According to PBEsol+DMFT, W2Ru7Co (No. 156) has a γ of 27.95 mJ/(mol K²).
According to PBEsol+DMFT, Ni4ZnGaN2 (No. 187) has a γ of 21.312 mJ/(mol K²).
According to PBEsol+DMFT, La2Rh2Au (P4/mbm) has a γ of 8.105 mJ/(mol K²).
At the PBEsol+DMFT level, CoRu2Cu (No. 123) shows a γ of 25.464 mJ/(mol K²).